Simulation summary

Compound	Space group	System	Theory	Remark	Result
Mg2SbH	P21/m	-	r²SCAN	-	⟨q_Bader⟩(Mg) 1.60 e; ⟨q_Bader⟩(Sb) -2.33 e; ⟨q_Bader⟩(H) -0.87 e
Ho(SO4)F	Pnma, orthorhombic	-	HSE06	4f levels left out	computed direct band gap 8.29 eV
BaSrMg2F8	I-4	-	r²SCAN	-	absolute value of the nuclear quadrupole coupling constant of strontium 10.9 MHz; position of the highest-frequency peak in the strontium NQR spectrum 1.81 MHz
GeSb4S7	P21/m	Sn on Sb's site, site 2e at 0.85 0.25 0.45	HSE06	-	trap level E_t − E_v (+1/-1) 0.50 eV; trap depth E_c − E_t (+1/-1) 1.13 eV